| formula | space group | method | result |
|---|---|---|---|
| Sr₃MgTc₂O₉ (strontium magnesium technetium oxide) | P3̄m1, trigonal | DFT-r2SCAN | unit cell volume (Z = 1) 183.6 Å³ |
| Mg₂Cd₂S₃Se | Pmm2, orthorhombic | DFT-HSE06 | conventional cell volume 198.9 Å³; number of atoms in the cell 8 |
| Co-Ni-Rh compound Co₃NiRh₄ | I4/mmm, tetragonal | DFT-r2SCAN | volume of the conventional unit cell 202.6 Å³; number of formula units Z 2 |
| Ca₂ScCuO₆ (calcium scandium copper oxide) | Fm3̄m, cubic | DFT-r2SCAN | volume of the conventional unit cell (Z = 4) 457.4 Å³ |
| LiTcO₄ (lithium pertechnetate) | Cmcm, orthorhombic | DFT-PBEsol | unit cell volume (Z = 4) 313.3 Å³ |
| GeBiSbTe₄ | R3m, rhombohedral | rev-vdW-DF2 | unit cell volume (hexagonal axes, Z = 3) 668.6 Å³; volume per atom 31.84 Å³ |
| Rb₂CuAsCl₆ | P3̄m1, trigonal | DFT-PBEsol | unit-cell volume 253.8 Å³; number of formula units Z 1 |
| TaNbC (tantalum niobium carbide) | P3m1, trigonal | DFT-r2SCAN | volume of the unit cell (Z = 1) 41.88 Å³; volume per atom 13.96 Å³ |
| Au (gold) | Fm3̄m, cubic | DFT-r2SCAN | unit cell volume 70.28 Å³; number of atoms in the cell 4; volume per atom 17.57 Å³ |
| Fe₂Mo₃O₈ (iron molybdenum oxide) | P6₃mc, hexagonal | optB88-vdW | unit-cell volume (Z = 2) 288.6 Å³; volume per atom 11.10 Å³ |
| Rb4SSe | P4/mmm | PET-OMat-S (machine-learned potential) | unit cell volume (6 atoms) 254.0 Å³ |
| SrCaNCl | R3m | optB86b-vdW+U | unit-cell volume (hexagonal axes, 12 atoms) 247.5 Å³ |